DFT results

Calculations on K2NaInI4 (#10) (-0.75% uniaxial strain along [010]) with r2SCAN meta-GGA yield a frequency of the lowest Γ-point optical mode (negative values denote imaginary frequencies) of 28.31 cm^-1, a one-third of the trace of the high-frequency dielectric tensor of 3.477 and a direction-averaged n(0) of 1.865.
Calculations on monoclinic HfO2 (#14) (at 6 GPa) with DFT (PBEsol) yield a frequency of the lowest Γ-point optical mode (negative values denote imaginary frequencies) of 133.6 cm^-1, an average κ_L at room temperature of 15.85 W/mK and a mean κ_lat of the monoisotopic crystal at room temperature of 15.92 W/mK. In the lab, HfO2 (monoclinic, P21/c) at ambient pressure shows a thermal conductivity of 1.14 W/(m K).
Calculations on Mg2SiO4 (#36) (at 5 GPa) with r²SCAN+D3(BJ) yield a frequency of the lowest Γ-point optical mode (negative values denote imaginary frequencies) of 110.2 cm^-1, a one-third of the trace of the high-frequency dielectric tensor of 3.061 and a direction-averaged n(0) of 1.749. When Mg2SiO4 (forsterite) at ambient pressure is measured, the refractive index is 1.67 (at 589 nm, single value for birefringent crystal).
Calculations on ordered In0.5Ga0.5As0.25Sb0.75 (#25) (-2% biaxial strain in the (100) plane) with SG4 yield a frequency of the lowest Γ-point optical mode (negative values denote imaginary frequencies) of 31.61 cm^-1.